* SrAuAs (P6_3/mmc): DFT-PBEsol volume of the conventional unit cell (Z = 2) 145.5 Å³, volume per atom 24.25 Å³
* hcp rubidium (P6_3/mmc): DFT-PBEsol unit-cell volume (2 atoms) 173.2 Å³
* Ba2RuInO6 (Fm-3m): DFT-r2SCAN (remark: not the ground state) conventional cell volume (Z = 4) 554.6 Å³
* SrMgZrPt2 (I-4m2): BEEF-vdW volume of the conventional unit cell 234.2 Å³, number of formula units Z 2